Calculated properties

When cubic perovskite europium titanium oxide is calculated with r²SCAN, the calculated bandgap energy is 0.00 eV.
We ran HSE06 on Mo$_{9}$Se$_{11}$ (Cmcm) and found that its calculated bandgap energy is 0.00 eV.
When ZrNb2Mo (Cmmm) is calculated with HSE06, the calculated bandgap energy is 0.00 eV.
When KNaS (Pnma) is calculated with HSE06, the calculated bandgap energy is 3.62 eV.
When BaSrCu2S2F2 (P4mm) (+3.6% shear strain between [110] and [001]) is calculated with r2SCAN+D4, the calculated bandgap energy is 2.03 eV.
When Cd2Zn2TeSe3 (C2) is calculated with HSE06, the calculated bandgap energy is 1.78 eV.
We ran r²SCAN on F$_{2}$MgSb$_{2}$Sr$_{2}$Zn (P$\bar{4}$m2) and found that its calculated bandgap energy is 1.34 eV.
We ran SCAN on ZnPbS2 (P4/mmm) and found that its calculated bandgap energy is 0.00 eV.